Calculated properties

* ReB₃ (rhenium triboride) in P6̄m2, (101̄0) facet: RPBE adsorption energy of C by RPBE 1.70 eV